Q: What does r²SCAN give for YZn₁₀Al₂ (space group Fmmm)?
A: The ΔH_f is -0.2 eV per atom.

Q: What does r²SCAN give for La₃Ir₂Ga₄ (space group C2/m)?
A: The ΔH_f is -0.8 eV per atom.

Q: What does r2SCAN+rVV10 give for Ag3Sb2F18 (space group P21/c)?
A: The ΔH_f is -1.9 eV per atom.

Task: estimate the r²SCAN result for La₂Ni₁₅Cu₂ (space group R3̄m).
Answer: ΔH_f -0.1 eV per atom

Q: What does PET-OMat-S (machine-learned potential) give for TaWHf2C4 (space group C2/m)?
A: The ΔH_f is -0.7 eV per atom.

Q: What does r2SCAN+SOC give for Cd₂AuAg (space group Fm3̄m)?
A: The ΔH_f is -0.2 eV per atom.

Q: What does r2SCAN+rVV10 give for GdSeCl (space group Pmmn)?
A: The ΔH_f is -2.4 eV per atom.

Q: What does r²SCAN give for Ac2Fe3CoSi4 (space group P-4m2)?
A: The ΔH_f is -0.4 eV per atom.